{"formula": "Cs2Ni2Mo3O12", "sg": "P213, #198", "xc": "r2SCAN+U", "remark": "the magnetic order is undecided", "magnetic moment [μB/formula unit]": 0.00}
{"formula": "Ag2In2Te3Se", "sg": "C2", "xc": "r2SCAN+rVV10", "magnetic moment [μB/formula unit]": 0.00}
{"formula": "AgHgVO4", "sg": "P21/c, #14", "xc": "r²SCAN", "magnetic moment [μB/formula unit]": 0.00}
{"formula": "LaTiO2N", "sg": "Ima2", "xc": "HSE06", "magnetic moment [μB/formula unit]": 0.00}